Simulation summary

Q: What does r2SCAN meta-GGA give for TbRh3B2 (P6/mmm)?
A: The Fermi-level DOS projected onto Tb 5d orbitals (per eV per Tb atom) is 0.28, the Fermi-level DOS projected onto Rh 4d orbitals (per eV per Rh atom) is 0.39 and the Fermi-level DOS projected onto B 2p orbitals (per eV per B atom) is 0.22.

Q: What does r2SCAN meta-GGA give for Cu3Se2Cl (Cc)?
A: The Fermi-level DOS projected onto Cu 3d orbitals (per eV per Cu atom) is 0.53, the Fermi-level DOS projected onto Se 4p orbitals (per eV per Se atom) is 0.95 and the Fermi-level DOS projected onto Cl 3p orbitals (per eV per Cl atom) is 0.15.

Q: What does r2SCAN meta-GGA give for SrCo2P4 (I4/mmm)?
A: The Fermi-level DOS projected onto Sr 4d orbitals (per eV per Sr atom) is 0.24, the Fermi-level DOS projected onto Co 3d orbitals (per eV per Co atom) is 0.81 and the Fermi-level DOS projected onto P 3p orbitals (per eV per P atom) is 0.22.

Q: What does r2SCAN meta-GGA give for Y6C2SeS3 (C2/m)?
A: The Fermi-level DOS projected onto Y 4d orbitals (per eV per Y atom) is 0.46, the Fermi-level DOS projected onto C 2p orbitals (per eV per C atom) is 0.067, the Fermi-level DOS projected onto Se 4p orbitals (per eV per Se atom) is 0.066 and the Fermi-level DOS projected onto S 3p orbitals (per eV per S atom) is 0.046.

Task: estimate the r2SCAN meta-GGA result for Ta4NiB (P4/mcc).
Answer: Fermi-level DOS projected onto Ta 5d orbitals (per eV per Ta atom) 0.49, Fermi-level DOS projected onto Ni 3d orbitals (per eV per Ni atom) 0.38 and Fermi-level DOS projected onto B 2p orbitals (per eV per B atom) 0.077

Q: What does r2SCAN meta-GGA give for AuSn5P4 (I4/mmm)?
A: The Fermi-level DOS projected onto Au 5d orbitals (per eV per Au atom) is 0.068, the Fermi-level DOS projected onto Sn 5s orbitals (per eV per Sn atom) is 0.14, the Fermi-level DOS projected onto Sn 5p orbitals (per eV per Sn atom) is 0.29 and the Fermi-level DOS projected onto P 3p orbitals (per eV per P atom) is 0.33.

Q: What does r2SCAN meta-GGA give for CaMg2Zn2In2 (R-3m)?
A: The Fermi-level DOS projected onto Ca 3d orbitals (per eV per Ca atom) is 0.46, the Fermi-level DOS projected onto Zn 3d orbitals (per eV per Zn atom) is 0.007, the Fermi-level DOS projected onto In 5s orbitals (per eV per In atom) is 0.013 and the Fermi-level DOS projected onto In 5p orbitals (per eV per In atom) is 0.43.

Q: What does r2SCAN meta-GGA give for V4Pt5Zn (P4/mmm)?
A: The Fermi-level DOS projected onto V 3d orbitals (per eV per V atom) is 1.19, the Fermi-level DOS projected onto Pt 5d orbitals (per eV per Pt atom) is 0.22 and the Fermi-level DOS projected onto Zn 3d orbitals (per eV per Zn atom) is 0.007.

Task: estimate the r2SCAN meta-GGA result for CeUSbN2 (I4mm).
Answer: Fermi-level DOS projected onto Ce 5d orbitals (per eV per Ce atom) 0.009, Fermi-level DOS projected onto Ce 4f orbitals (per eV per Ce atom) 0.12, Fermi-level DOS projected onto U 6d orbitals (per eV per U atom) 0.007, Fermi-level DOS projected onto U 5f orbitals (per eV per U atom) 0.078, Fermi-level DOS projected onto Sb 5s orbitals (per eV per Sb atom) 0.002 and Fermi-level DOS projected onto Sb 5p orbitals (per eV per Sb atom) 0.049

Task: estimate the r2SCAN meta-GGA result for Sc3Au (Immm).
Answer: Fermi-level DOS projected onto Sc 3d orbitals (per eV per Sc atom) 0.74 and Fermi-level DOS projected onto Au 5d orbitals (per eV per Au atom) 0.077

Q: What does r²SCAN+rVV10 give for Hg5Te4S (R3m)?
A: The Fermi-level DOS projected onto Hg 5d orbitals (per eV per Hg atom) is 0.004, the Fermi-level DOS projected onto Te 5s orbitals (per eV per Te atom) is 0.00, the Fermi-level DOS projected onto Te 5p orbitals (per eV per Te atom) is 0.050 and the Fermi-level DOS projected onto S 3p orbitals (per eV per S atom) is 0.006.

Task: estimate the r2SCAN meta-GGA result for Cu5Au2Ga (I4/mmm).
Answer: Fermi-level DOS projected onto Cu 3d orbitals (per eV per Cu atom) 0.11, Fermi-level DOS projected onto Au 5d orbitals (per eV per Au atom) 0.088, Fermi-level DOS projected onto Ga 4s orbitals (per eV per Ga atom) 0.10 and Fermi-level DOS projected onto Ga 4p orbitals (per eV per Ga atom) 0.47

Q: What does r²SCAN+rVV10 give for TlCr2Se4 (P2/m)?
A: The Fermi-level DOS projected onto Tl 6s orbitals (per eV per Tl atom) is 0.10, the Fermi-level DOS projected onto Tl 6p orbitals (per eV per Tl atom) is 0.032, the Fermi-level DOS projected onto Cr 3d orbitals (per eV per Cr atom) is 0.25 and the Fermi-level DOS projected onto Se 4p orbitals (per eV per Se atom) is 0.38.

Q: What does r2SCAN meta-GGA give for Ba2In4GaGe3 (P-4m2)?
A: The Fermi-level DOS projected onto Ge 4p orbitals (per eV per Ge atom) is 0.17.

Task: estimate the r2SCAN meta-GGA result for Y2NbPt9 (P4/mmm).
Answer: Fermi-level DOS projected onto Y 4d orbitals (per eV per Y atom) 0.059, Fermi-level DOS projected onto Nb 4d orbitals (per eV per Nb atom) 0.20 and Fermi-level DOS projected onto Pt 5d orbitals (per eV per Pt atom) 0.33

Q: What does r2SCAN meta-GGA give for Hf2CoAl3 (P63/mmc)?
A: The Fermi-level DOS projected onto Hf 5d orbitals (per eV per Hf atom) is 1.03, the Fermi-level DOS projected onto Co 3d orbitals (per eV per Co atom) is 0.38 and the Fermi-level DOS projected onto Al 3p orbitals (per eV per Al atom) is 0.11.